{"formula": "SrCuMnGe2", "sg": "I-4m2", "xc": "SCAN", "net magnetic moment μ [μB/atom]": 0.8}
{"formula": "Ba3Sr3O2S4", "sg": "Cm, no. 8", "xc": "DFT-LDA", "remark": "doubtful: it includes the strain energy of another functional's geometry", "formation energy [eV/atom]": -2.4}
{"formula": "Sc4Pd2Ga5", "sg": "P2/m, no. 10", "xc": "r2SCAN meta-GGA", "absorption cross section per unit volume of a small sphere in water from 400 to 700 nm [μm²/μm³]": 18, "absorption cross section per unit volume of a small sphere in water from 700 to 1350 nm [μm²/μm³]": 4.5}
{"formula": "GdB6", "sg": "Pm-3m, no. 221", "experiment": "bulk modulus = 190 GPa (single crystal, 298 K, X-ray compression)", "xc": "r2SCAN meta-GGA", "K_0 [GPa]": 179}